When silver cesium aluminum fluoride (AgCs2AlF6) (space group Fm-3m, no. 225) is calculated with DD-RSH-CAM, the calculated minimum vertical band gap is 9.139 eV.
We ran rev-vdW-DF2 on Bi4As2Se3 (space group P-3m1) (-1.5% uniaxial strain along [1-100]) (remark: doubtful: the gap is so narrow that the bands may be crossed or inverted) and found that its calculated minimum vertical band gap is 0.098 eV.
When magnesium tungsten oxide (Mg2W3O8) (space group P6_3mc, no. 186) is calculated with HISS (remark: doubtful: the cells may differ in a second way, such as a distortion that only some of them made, so their differences needn't come from the stated change), the calculated minimum vertical band gap is 2.606 eV.
When titanium gallium oxide (Ti6Ga2O) (space group Fm-3m, no. 225) is calculated with r²SCAN (remark: doubtful: the gap is so narrow that the bands may be crossed or inverted), the calculated minimum vertical band gap is 0.210 eV.
When delafossite CuLaO2 (space group R-3m, no. 166) (under biaxial strain of +1.2% in the (0001) plane) is calculated with rev-vdW-DF2, the calculated minimum vertical band gap is 2.571 eV.
We ran HSE on columbite calcium metaniobate and found that its calculated minimum vertical band gap is 5.404 eV.
Measurements on BaAl2S4 (cubic, Pa-3) find a band gap of 4.1 eV. When barium aluminum sulfide (space group I422, no. 97) is calculated with HSE, the calculated minimum vertical band gap is 4.879 eV.
We ran HSEsol on a (001) slab of sodium calcium tantalum oxide (Na3Ca2TaO6) (space group Fddd, no. 70) (14.6 Å thick) and found that its calculated minimum vertical band gap is 3.919 eV.